Simulation summary

r2SCAN run on YAg2Zn3 (space group #191) (remark: −1.87 eV and −2.95 eV on other faces) finished: ΔE_O* (r2SCAN) = -2.405 eV
r2SCAN run on Y3Ni2In3 (space group P-62m), (11-21) surface finished: ΔE_O* (r2SCAN) = -2.36 eV